Simulation summary

formula & space group & system & functional & coherence fraction κ$_C$/(κ$_P$ + κ$_C$) at room temperature from r2SCAN BTE calculations with one element's mass modified [%] & Γ$_{4ph}$/Γ$_{total}$ of heat-carrying phonons at room temperature (r2SCAN, BTE, mass of one element changed) [%] & mean free path Λ$_{50}$ at which the normalized cumulative κ$_{lat}$ reaches 0.5 (r²SCAN BTE, one element's mass modified, T = 300 K) [nm] & a-axis lattice thermal conductivity κ$_{lat}$ at room temperature with mass substitution on one element (r2SCAN, phonon BTE) [W/mK] & b-axis lattice thermal conductivity at room temperature (BTE, r2SCAN) with the atomic mass of one element changed [W/mK] & r²SCAN Boltzmann transport lattice thermal conductivity κ$_{lat}$ along c at room temperature with an artificial mass for one element [W/mK] \\
\hline
BeAl$_2$SiN$_4$ & #121 & temperature: 300, grain: 20, mass of: Be, mass: 24.3 & Boltzmann equation in r2SCAN, with Be's mass set to 24.3 & 0.40 & 3.5 & 97.9 & 72.40 & 72.40 & 74.53 \\
2H-molybdenum diselenide & #194 & temperature: 300, mass of: Se, mass: 32.1 & Boltzmann equation in r2SCAN+D4, with Se's mass set to 32.1 & 0.07 & 2.4 & 194.0 & 87.43 & 87.43 & 2.79 \\